Formula	Space group	Method	Result
CrVS3	P21/m	DFT (r2SCAN)	unit cell volume (Z = 2) 174.3 Å³
Y2Ga2S	C2/m	DFT (PBEsol)	unit cell volume 204.0 Å³; number of formula units Z 2
SrZn2Sb2	P-3m1	DFT (PBEsol)	unit cell volume 131.9 Å³; number of atoms in the cell 5
PdScTe3	R-3m	r2SCAN+rVV10	unit cell volume (hexagonal axes, Z = 24) 3208 Å³
Ag4CrF7	F-43m	PBE+U	unit cell volume 901.4 Å³; number of formula units Z 4
ScNiBi2	P4/nmm	DFT (PBEsol)	unit cell volume 172.9 Å³; number of formula units Z 2; volume per atom 21.61 Å³
CsCl-type ScSb	-	vdW-DF-cx	unit cell volume (Z = 1) 46.73 Å³
ordered In0.8Al0.2P	Imm2	GFN1-xTB (tight binding)	unit cell volume 506.3 Å³; number of atoms in the cell 20
K2TaSbO6	P4/mmm	DFT (r2SCAN)	unit cell volume 125.7 Å³; number of formula units Z 1
NaCl-type HfC	-	DFT (PBE)	unit cell volume 100.3 Å³; number of formula units Z 4
2D layered perovskite Cs3Sb2I9	-	r2SCAN+rVV10	unit cell volume 631.8 Å³; number of atoms in the cell 14
Li3Ge2	P4/mbm	DFT (PBEsol)	unit cell volume (Z = 2) 163.5 Å³
KMgBr3	R3m	DFT (r2SCAN)	unit cell volume (hexagonal axes, Z = 3) 503.9 Å³
La4Ni5PtMn2Si8	I-42m	SevenNet-l3i5 (machine-learned potential)	unit cell volume (40 atoms) 661.4 Å³
CsPbI3	Amm2	DFT (PBEsol)	unit cell volume 940.1 Å³; number of formula units Z 4
ScTa2	Fd-3m	PET-MAD-S 1.6 (machine-learned potential)	unit cell volume (24 atoms) 494.5 Å³
Cd2HgC3N6	C2/m	DFT (PBEsol)	unit cell volume 321.3 Å³; number of atoms in the cell 24; volume per atom 13.39 Å³
MgZn3O4	P21/m	r2SCAN+D3(BJ)	unit cell volume 152.0 Å³; number of formula units Z 2
ZnCu2O3	Pmmn	DFT (PBE)	unit cell volume (Z = 2) 129.3 Å³
BeZn5S4Te2	R3	hybrid DFT (HSE06)	unit cell volume (hexagonal axes, 36 atoms) 778.0 Å³
Cs2K2ZnSb2	R-3m	r2SCAN+rVV10	unit cell volume (hexagonal axes, 21 atoms) 966.2 Å³
Ga2Te5	I4/m	DFT (PBEsol)	unit cell volume 421.9 Å³; number of atoms in the cell 14
Sr2Cu4Zn3Ga	P-4m2	DFT (r2SCAN)	unit cell volume 187.0 Å³; number of atoms in the cell 10
LiAgCl2	R-3m	optB88-vdW	unit cell volume (hexagonal axes) 235.8 Å³; number of formula units Z 3; volume per atom 19.65 Å³
RbRhTe2	R3m	rev-vdW-DF2	unit cell volume (hexagonal axes, 12 atoms) 351.6 Å³
ordered Ca2SiSe0.5S3.5	Pm	PET-OMat-S (machine-learned potential)	unit cell volume 331.6 Å³; number of atoms in the cell 14
Ca3Ni7Cu2	R-3m	DFT (r2SCAN)	unit cell volume (hexagonal axes) 517.3 Å³; number of formula units Z 3
KAgTa2Si4O14	P21	DFT (r2SCAN)	unit cell volume (44 atoms) 605.0 Å³
CrFeIr2	Pmm2	DFT (r2SCAN)	unit cell volume (4 atoms) 49.99 Å³
Cr3SiP	Cmcm	SevenNet-0 (machine-learned potential)	unit cell volume (Z = 4) 260.5 Å³; volume per atom 13.02 Å³
MgAgCd2	Fm-3m	DFT (PBE)	unit cell volume 322.9 Å³; number of formula units Z 4
CsTlO2	R-3m	r2SCAN+rVV10	unit cell volume (hexagonal axes) 215.9 Å³; number of atoms in the cell 12